Simulation summary

anatase (O2Ti) was studied in LDA, where its unit cell volume (Z = 4) equals 132.2 Å³.
Within HSE06, TaPd (Pm-3m) is found to have a unit cell volume of 33.08 Å³ and a number of atoms in the cell of 2.